First-principles data

We ran r2SCAN on Y8PdCu2 (C2/m) and found that its nearest-neighbour bond length d(Y–Cu) is 2.73 Å and its nearest-neighbour bond length d(Y–Pd) is 2.97 Å.
When La2Pd3PtGe4 (#115) is calculated with r2SCAN, the nearest-neighbour bond length d(Pd–Ge) is 2.50 Å, the nearest-neighbour bond length d(Pt–Ge) is 2.55 Å and the nearest-neighbour bond length d(La–Ge) is 3.31 Å.
We ran r2SCAN on HfTaMo (#38) and found that its shortest Mo–Mo bond length is 2.61 Å, its nearest-neighbour bond length d(Ta–Mo) is 2.65 Å, its nearest-neighbour bond length d(Hf–Ta) is 3.11 Å and its nearest-neighbour bond length d(Hf–Mo) is 3.12 Å.
When LuBi(BO3)2 (#148) is calculated with r2SCAN, the nearest-neighbour bond length d(B–O) is 1.38 Å, the nearest-neighbour bond length d(Lu–O) is 2.22 Å and the nearest-neighbour bond length d(Bi–O) is 2.39 Å.
We ran r2SCAN on Ag2In2GeO6 (#12) and found that its nearest-neighbour bond length d(Ge–O) is 1.87 Å, its nearest-neighbour bond length d(Ag–O) is 2.10 Å and its nearest-neighbour bond length d(In–O) is 2.15 Å.
When Mg2Ga7Al2 (#2) is calculated with r2SCAN, the nearest-neighbour bond length d(Ga–Al) is 2.61 Å, the shortest Ga–Ga bond length is 2.63 Å and the nearest-neighbour bond length d(Mg–Ga) is 2.83 Å.
We ran r2SCAN on LiAu3Sn4 (P63mc) and found that its nearest-neighbour bond length d(Au–Sn) is 2.71 Å and its nearest-neighbour bond length d(Li–Au) is 2.73 Å.
We ran r2SCAN on GdRe4Si2 (Pnnm) and found that its nearest-neighbour bond length d(Re–Si) is 2.44 Å and its nearest-neighbour bond length d(Gd–Si) is 3.01 Å.
We ran r2SCAN on GaCrNbO6 (#102) and found that its nearest-neighbour bond length d(Cr–O) is 1.89 Å, its nearest-neighbour bond length d(Ga–O) is 1.95 Å and its nearest-neighbour bond length d(Nb–O) is 1.95 Å.
When Ba2IrPdZn6 (#225) is calculated with r2SCAN, the nearest-neighbour bond length d(Ir–Zn) is 2.43 Å, the nearest-neighbour bond length d(Pd–Zn) is 2.45 Å and the nearest-neighbour bond length d(Ba–Zn) is 3.45 Å.
We ran r²SCAN+rVV10 on C8H8K2O8Zn (#15) and found that its nearest-neighbour bond length d(H–C) is 1.09 Å, its nearest-neighbour bond length d(C–O) is 1.24 Å, its nearest-neighbour bond length d(Zn–O) is 1.96 Å and its nearest-neighbour bond length d(K–O) is 2.65 Å.
When Rb2MnSnS4 (#82) is calculated with r²SCAN+rVV10, the nearest-neighbour bond length d(Mn–S) is 2.40 Å, the nearest-neighbour bond length d(Sn–S) is 2.41 Å and the nearest-neighbour bond length d(Rb–S) is 3.23 Å.
We ran r2SCAN on Tm5Si2Sb2 (#64) and found that its nearest-neighbour bond length d(Tm–Si) is 2.88 Å and its nearest-neighbour bond length d(Tm–Sb) is 3.04 Å.
We ran r²SCAN+rVV10 on Co2PdTa4S12 (#12) and found that its nearest-neighbour bond length d(Co–S) is 2.25 Å, its nearest-neighbour bond length d(Pd–S) is 2.33 Å and its nearest-neighbour bond length d(Ta–S) is 2.39 Å.
When Na2PuCdSb2 (#26) is calculated with r²SCAN+rVV10, the nearest-neighbour bond length d(Cd–Sb) is 2.86 Å, the nearest-neighbour bond length d(Na–Sb) is 3.08 Å and the nearest-neighbour bond length d(Pu–Sb) is 3.18 Å.
We ran r2SCAN on HfCo3B (Pm-3m) and found that its nearest-neighbour bond length d(Co–B) is 1.92 Å and its nearest-neighbour bond length d(Hf–Co) is 2.72 Å.
When C30H24F6N8O8S2Zn (#2) is calculated with r²SCAN+rVV10, the nearest-neighbour bond length d(O–S) is 1.44 Å and the nearest-neighbour bond length d(Zn–N) is 1.97 Å.
When BaSbCl (#11) is calculated with r²SCAN+rVV10, the shortest Sb–Sb bond length is 2.91 Å and the nearest-neighbour bond length d(Ba–Cl) is 3.20 Å.
When NiInO3 (#62) is calculated with r²SCAN+U, the nearest-neighbour bond length d(Ni–O) is 1.93 Å and the nearest-neighbour bond length d(In–O) is 2.13 Å.
We ran r²SCAN+U on La9Ni5O19 (#42) and found that its nearest-neighbour bond length d(Ni–O) is 1.88 Å and its nearest-neighbour bond length d(La–O) is 2.31 Å.
We ran r2SCAN on Ni4Rh2Pt3 (C2/m) and found that its nearest-neighbour bond length d(Ni–Pt) is 2.57 Å and its nearest-neighbour bond length d(Ni–Rh) is 2.62 Å.
We ran r2SCAN on Nb2V5Mo5 (#12) and found that its nearest-neighbour bond length d(V–Mo) is 2.62 Å and its nearest-neighbour bond length d(Nb–Mo) is 2.67 Å.
When Ti2TaNbC4 (#10) is calculated with r2SCAN, the nearest-neighbour bond length d(Ti–C) is 2.18 Å, the nearest-neighbour bond length d(Ta–C) is 2.21 Å and the nearest-neighbour bond length d(Nb–C) is 2.22 Å.
When LaAs2 (P21/c) is calculated with r²SCAN+rVV10, the shortest As–As bond length is 2.46 Å and the nearest-neighbour bond length d(La–As) is 3.06 Å.
When LaZn4Ga3 (#123) is calculated with r2SCAN, the shortest Ga–Ga bond length is 2.45 Å, the nearest-neighbour bond length d(Zn–Ga) is 2.55 Å and the nearest-neighbour bond length d(La–Ga) is 3.28 Å.
We ran r²SCAN+rVV10 on K2MgGeTe4 (I-42m) and found that its nearest-neighbour bond length d(Ge–Te) is 2.61 Å, its nearest-neighbour bond length d(Mg–Te) is 2.82 Å and its nearest-neighbour bond length d(K–Te) is 3.56 Å.
When Cu3AsO4 (#121) is calculated with r2SCAN, the nearest-neighbour bond length d(As–O) is 1.72 Å and the nearest-neighbour bond length d(Cu–O) is 2.08 Å.
When double perovskite Ba2YbNbO6 is calculated with r2SCAN, the nearest-neighbour bond length d(Nb–O) is 2.00 Å, the nearest-neighbour bond length d(Yb–O) is 2.20 Å and the nearest-neighbour bond length d(Ba–O) is 2.97 Å.
We ran r2SCAN on Ba2RhZn (#11) and found that its nearest-neighbour bond length d(Rh–Zn) is 2.52 Å and its nearest-neighbour bond length d(Ba–Rh) is 3.14 Å.
We ran r2SCAN on CsKIrF6 (#149) and found that its nearest-neighbour bond length d(Ir–F) is 1.95 Å, its nearest-neighbour bond length d(K–F) is 2.62 Å and its nearest-neighbour bond length d(Cs–F) is 3.01 Å.
We ran r2SCAN on HfNbAu6 (C2/m) and found that its shortest Au–Au bond length is 2.85 Å, its nearest-neighbour bond length d(Nb–Au) is 2.85 Å and its nearest-neighbour bond length d(Hf–Au) is 2.87 Å.
When Pb3As2Te2S4 (#166) is calculated with r²SCAN+rVV10, the nearest-neighbour bond length d(As–S) is 2.80 Å, the nearest-neighbour bond length d(As–Te) is 2.81 Å and the nearest-neighbour bond length d(Pb–S) is 2.92 Å.